{"formula": "Fe19Si12O48", "sg": "P-1", "xc": "r2SCAN+U", "magnetic moment [μB/atom]": 0.03}
{"formula": "orthorhombic As3Ga3In2S3", "sg": "Pmm2", "xc": "hybrid DFT (HSE06)", "magnetic moment [μB/atom]": 0.00}
{"formula": "Fe2SbO", "sg": "I41/amd", "case": "on the lattice of Fe2BiO", "xc": "DFT-PBEsol", "magnetic moment [μB/atom]": 0.00}
{"formula": "Ag2HgSiTeS3", "sg": "Cm", "xc": "r2SCAN+rVV10", "magnetic moment [μB/atom]": 0.00}
{"formula": "orthorhombic B2MoNi", "sg": "Pnma", "xc": "DFT (r2SCAN)", "magnetic moment [μB/atom]": 0.00}
{"formula": "orthorhombic CoMgO6Si2", "sg": "Pbca", "xc": "r2SCAN+U", "magnetic moment [μB/atom]": 0.00}
{"formula": "Ba2SrNpS6", "sg": "P21/c", "xc": "r2SCAN+rVV10", "magnetic moment [μB/atom]": 0.00}
{"formula": "Hf5Co3", "sg": "P4/mmm", "xc": "vdW-DF-cx", "magnetic moment [μB/atom]": 0.07}
{"formula": "monoclinic Am2AtO2", "sg": "C2/m", "xc": "DFT (r2SCAN)", "magnetic moment [μB/atom]": 2.60}
{"formula": "Ti5AuIn2", "sg": "I4/mmm", "xc": "DFT (r2SCAN)", "magnetic moment [μB/atom]": 0.00}
{"formula": "orthorhombic MnSbSnSr", "sg": "Cmcm", "xc": "DFT-PBEsol", "magnetic moment [μB/atom]": 0.68}
{"formula": "monoclinic MoSe8Ti2Zr", "sg": "C2/m", "case": "+1.5% biaxial strain in the (100) plane", "xc": "rVV10", "magnetic moment [μB/atom]": 0.16}
{"formula": "tetragonal BCuF5", "sg": "P4/n", "xc": "DFT (r2SCAN)", "magnetic moment [μB/atom]": 0.00}
{"formula": "rhombohedral F12Fr2RaZn3", "sg": "R-3m", "xc": "DFT (r2SCAN)", "magnetic moment [μB/atom]": 0.11}
{"formula": "tetragonal N5ThY4", "sg": "I4/m", "xc": "DFT (r2SCAN)", "magnetic moment [μB/atom]": 0.00}
{"formula": "Co3GaSn5", "sg": "C2/m", "xc": "DFT (r2SCAN)", "magnetic moment [μB/atom]": 0.13}
{"formula": "VAu5BeSb3", "sg": "Pm", "xc": "r2SCAN+rVV10", "magnetic moment [μB/atom]": 0.00}
{"formula": "orthorhombic AlMnNiRh", "sg": "Pmmm", "xc": "DFT (LDA)", "magnetic moment [μB/atom]": 1.08}
{"formula": "hexagonal Br9Fr3V2", "sg": "P63/mmc", "xc": "r2SCAN+U+rVV10", "magnetic moment [μB/atom]": 0.29}
{"formula": "hexagonal FeOs", "sg": "P-6m2", "xc": "DFT (r2SCAN)", "magnetic moment [μB/atom]": 0.00}
{"formula": "orthorhombic Al2EuSe4", "sg": "Cccm", "xc": "r2SCAN+rVV10", "magnetic moment [μB/atom]": 1.00}
{"formula": "Mn2CuGe2", "sg": "Pmma", "xc": "DFT (r2SCAN)", "magnetic moment [μB/atom]": 0.00}
{"formula": "monoclinic OSn2", "sg": "P21/c", "xc": "r2SCAN+rVV10", "magnetic moment [μB/atom]": 0.00}
{"formula": "monoclinic Cr2S4Zr", "sg": "C2/m", "case": "spins alternating (010) planes", "xc": "hybrid DFT (HSE06)", "magnetic moment [μB/atom]": 0.00}
{"formula": "monoclinic GeHf6", "sg": "C2/m", "xc": "DFT (r2SCAN)", "remark": "the magnetic order is undecided", "magnetic moment [μB/atom]": 0.02}
{"formula": "triclinic MnSe4Sn", "sg": "P-1", "xc": "DFT (LDA)", "magnetic moment [μB/atom]": 0.48}
{"formula": "monoclinic CdGa2S4", "sg": "C2", "xc": "HSEsol", "magnetic moment [μB/atom]": 0.00}
{"formula": "triclinic Cr5O24P6Zn2", "sg": "P-1", "xc": "r2SCAN+U", "magnetic moment [μB/atom]": 0.00}
{"formula": "tetragonal F2O4SnTe", "sg": "P-421m", "xc": "r2SCAN+rVV10", "magnetic moment [μB/atom]": 0.00}
{"formula": "trigonal S5SnTeV2", "sg": "P3m1", "case": "+0.5% biaxial strain in the (0001) plane", "xc": "r2SCAN+D3(BJ)", "magnetic moment [μB/atom]": 0.22}
{"formula": "monoclinic BiKSe2", "sg": "C2/c", "xc": "r2SCAN+rVV10", "magnetic moment [μB/atom]": 0.00}
{"formula": "cubic Ir2MnSn", "sg": "Fm-3m", "xc": "hybrid DFT (HSE06)", "magnetic moment [μB/atom]": 1.26}